Simulation summary

GeSiS4 (space group I-4)
functional: at 0 K, r2SCAN
largest clamped Pockels coefficient r: 4.34 pm/V
largest clamped n³r over the permittivity along the field: 6.72 pm/V
clamped n³r in the best direction: 50.7 pm/V

LiBa3Ti5Ta3O21 (space group Cmc21)
functional: at 0 K, LDA
largest clamped Pockels coefficient r: 2.55 pm/V
largest clamped n³r: 33.6 pm/V
largest clamped n³r over the permittivity along the field: 0.82 pm/V